According to N12, Zr3AlC (Pm-3m, cubic) has a cell volume V (5 atoms) of 89.57 Å³. According to HSE, Na2SnI2Cl2 (Cmmm, orthorhombic) has a unit cell volume (14 atoms) of 461.1 Å³ and a volume per atom of 32.93 Å³. According to GGA-PBE, SiSn (P3m1, trigonal) has a volume of the unit cell of 167.4 Å³ and a number of formula units Z of 3. According to PET-OMat-S (machine-learned potential), Ta2MoRh (P4/mmm, tetragonal) has a volume of the unit cell (4 atoms) of 66.11 Å³.